First-principles data

1. ScTaV2O6 in R3: r²SCAN Curie point T_c 149 K, magnetic ordering temperature in the mean-field approximation 215 K, asymptotic Curie temperature -256 K, magnon bandwidth W 42 meV
2. A15 Nb3Au, Va_Nb^0 center, at the Nb-rich extreme: r²SCAN (remark: Another defect let the crystal relax to a form that is 4 meV per atom lower, so the crystal may be unstable, though in a metal so small a gain may come from the sampling of k-points) unrelaxed defect formation energy 2.07 eV
3. CsZnMnCl5 in C2/c: r²SCAN+U+rVV10 DOS effective mass m_d* of the conduction band 0.51 m0, electron effective density of states (Nc) at room temperature 9.3e+18 per cm³, energy distance to the next-lowest conduction band with the same spin orientation 0.41 eV, m_h* 6.0 m0, m_dh* 6.5 m0, valence-band effective DOS at room temperature 4.2e+20 per cm³
4. NbWC2 in Imm2: PBEsol+DMFT largest screened d-shell local moment in the paramagnetic phase 0.078 μ_B, maximum equal-time d-shell moment 1.655 μ_B, mass enhancement m*/m 1.040
5. InAsSe3 in Cmc2_1: r²SCAN+rVV10 and r²SCAN Fröhlich coupling constant α for electrons 0.616, binding energy of the electron polaron 13 meV, e⁻ polaron eff. mass 0.25 m0, Fröhlich coupling constant α for holes 0.993, polaron binding energy E_p (holes) 21 meV, hole polaron effective mass 0.69 m0
6. Mn5Si in C2/m: r²SCAN volume per atom 13.7 Å3/atom
7. Cu5MgCl12 in C2/m: r²SCAN+U+rVV10 formation energy from the elements -0.97 eV per atom
8. La2NiAl10 in I4/mmm: r²SCAN principal component of the electric field gradient at the lanthanum site 5.96 ×10²¹ V/m², La quadrupolar asymmetry parameter η_Q 0.00, La quadrupolar coupling constant C_Q (absolute value) 29.7 MHz, highest ν_NQR(La) 6.36 MHz, principal component of the electric field gradient at the nickel site 0.03 ×10²¹ V/m²